Calculations on Rb3InP2 [Ibam] with r2SCAN+D4+SOC yield a ΔH_f of -0.48 eV/atom. With HSE06 with spin–orbit coupling, we obtain for In₂BaAs₂ [No. 10] a 600 K thermoelectric power (TEP) without doping of -296 μV/K and a 900 K thermoelectric power (TEP) without doping of -206 μV/K. With r2SCAN meta-GGA, we obtain for Al₆NiCa [No. 123] a main component V_zz of the EFG tensor at Ca of 1.87 ×10²¹ V/m², an asymmetry parameter of the electric field gradient at Ca of 0.00, a Ca NQCC (absolute value) of 1.85 MHz, a highest pure quadrupole resonance frequency of calcium of 0.396 MHz, a main component V_zz of the EFG tensor at Ni of -0.32 ×10²¹ V/m² and an asymmetry parameter of the electric field gradient at Ni of 0.00. With DFT (PBEsol), we obtain for Ti₂ZrGeO₈ [No. 82] an atomic volume of 10.0 A^3/atom. Calculations on the tetragonal NbAs(001)/cubic GaP(100) interface with r2SCAN+rVV10 with HSE06 band edges (remark: this method failed a lab check: a barrier's change between two metals on one substrate) yield an E_c − E_F at the interface of 1.64 eV and an E_F − E_v at the interface of 0.568 eV. Calculations on MgLi₇ [No. 225] with r2SCAN meta-GGA yield a reflectance (λ = 450 nm) of 75 %, a reflectance (λ = 550 nm) of 79 %, a reflectance (λ = 633 nm) of 90 % and a reflectance (λ = 650 nm) of 91 %. With r2SCAN+rVV10 with HSE06 band edges, we obtain for substitutional chlorine on the oxygen site (ClO) in bismuthyl nitrate (BiO(NO₃)) [No. 54] (site 4c at 0 0.51 0.25) (remark: further charges may be stable) a (1+/1-) transition level above the valence band of 2.16 eV and a (1+/1-) transition level below the conduction band of 1.94 eV. With r2SCAN meta-GGA, we obtain for K2Pd(NO3)4 [P21/c] an electron effective mass for density of states calculations of 19 mₑ, a N_c at 300 K of 2.1e+21 cm^-3, an energy separation to the next conduction band of 0.00 eV, a m_h* (DOS) of 24 mₑ, a N_V (300 K) of 2.9e+21 cm^-3 and an energy offset between the first and second valence bands of 0.00 eV. With r2SCAN with spin–orbit coupling, we obtain for hole transport in Sb₄SiTe₇ [No. 164] (remark: The undoped crystal's own electrons and holes change the coefficient by 10 μV/K or more up to 10¹⁸ per cm³ at 300 K, up to 10¹⁹ at 600 K and up to 10²⁰ at 900 K, and the second set's often at heavier doping and lower temperature too. Those values hang on the gap, and on giving electrons and holes the same relaxation time. r2SCAN usually makes a gap too narrow. HSE06 gives these bands a gap of 0.08 eV) an absolute Seebeck coefficient S(T = 900 K) at doping level N = 1e+20 cm⁻³ of 170 μV/K. Calculations on Ir₃La₇ [No. 186] with r2SCAN meta-GGA yield a ρλ product along the least favorable axis of 36.1 ×10⁻¹⁶ Ω m². With HSE06 hybrid DFT, we obtain for WVSe₂Te₂ [No. 156] (on the lattice of TaWSe2Te2) a calculated energy band gap of 0.00 eV. With DFT-LDA, we obtain for a neutral Mg vacancy (next to 3 Ag, 1 Ga and 10 Mg) in Mg6Ag2Ga [P-3m1] (36-atom cell) a density of states N(E) averaged over approximately E_F ± 0.4 eV of 0.297 states/eV per atom.